Computed values

| crystal | symmetry | theory | Fermi velocity v_F (rms) [×10⁶ m/s] | ħω_ln [meV] | Allen–Dynes root-mean-square phonon frequency ω_2 [meV] | λ⟨ω²⟩ [meV²] | λ-weighted median phonon energy [meV] | energy of the highest-frequency phonon mode [meV] |
|---|---|---|---|---|---|---|---|---|
| orthorhombic LuGa2 | Imma, No. 74 | DFT-r2SCAN | 0.61 | 14 | 16 | 110 | 14 | 28 |
| tetragonal Y5SiS4 | I4/m, No. 87 | DFT-r2SCAN | 0.79 | 19 | 23 | 180 | 17 | 42 |
| cubic TaW | Fd-3m, No. 227 | PBEsol + spin-orbit coupling | 0.70 | 15 | 18 | 110 | 18 | 25 |
| cubic BaLaRh4 | F-43m, No. 216 | DFT-r2SCAN | 0.43 | 12 | 13 | 87 | 12 | 26 |
| MgIn | P4/mmm | DFT-r2SCAN | 1.49 | 11 | 14 | 98 | 9.8 | 28 |